Q: What does r²SCAN + SOC give for CrPt2Se6 (#12)?
A: The magnetic anisotropy constant is 0.85 MJ/m³, the magnetic anisotropy energy is 1.0 meV per magnetic atom and the spin magnetisation is 0.16 T.

Q: What does r²SCAN+rVV10 give for Sc2YNa3Te6 (#12)?
A: The electron density of states mass is 1.6 m_e, the effective density of conduction states at 300 K is 5e+19 per cm³, the distance to the next conduction band is 0.18 eV, the hole mass is 0.46 m_e, the hole density of states mass is 0.95 m_e and the effective density of valence states at 300 K is 2.3e+19 per cm³.

Q: What does r2SCAN meta-GGA give for Si3C (#44)?
A: The formation energy is 0.45 eV/atom.

Task: estimate the HSE06 hybrid DFT result for ScAsTe (Pnma).
Answer: calculated least direct gap 0.58 eV

Task: estimate the HSE06 hybrid DFT result for A15 GaV3 (#223) (+3% isotropic strain within the (001) plane).
Answer: lowest optical phonon at the zone centre (negative if imaginary) 21.14 cm⁻¹

Task: estimate the r2SCAN meta-GGA result for YSb3O9 (P21/m) (at 600 K).
Answer: frequency below which heat is carried in 100 nm grains (50%) 87 cm-1 and frequency below which heat is carried in 100 nm grains (90%) 223 cm-1

Q: What does r2SCAN meta-GGA give for IrBaTeO6 (#149)?
A: The mean phonon frequency (Ba) is 93 cm-1, the mean phonon frequency (Ir) is 190 cm-1, the mean phonon frequency (Te) is 242 cm-1 and the mean phonon frequency (O) is 446 cm-1.

Q: What does r2SCAN meta-GGA give for ZnIr5Mg2P2 (#127)?
A: The width of hyperbolic range is 0.00 eV and the mean interband ε2 from 800 to 2500 nm is 38.

Task: estimate the r²SCAN+rVV10 result for HfGaRbSe3 (#11).
Answer: mean electron effective mass 0.59 m_e

Task: estimate the HSE06 hybrid DFT result for the (10-1) surface of CsNS2O4F2 (P21/c) (ending in O over N, from the bulk band edges).
Answer: surface electron affinity 1.18 eV

Task: estimate the r²SCAN+U result for Co3CdP8O24 (#5).
Answer: field gradient Vzz (Cd) 4.41 ×10²¹ V/m² and field gradient's asymmetry (Cd) 0.22

Task: estimate the r2SCAN meta-GGA result for Au4Y3La (#166).
Answer: mean Bader basin volume (La) 22.4 Å³, mean Bader basin volume (Y) 15.9 Å³ and mean Bader basin volume (Au) 30.8 Å³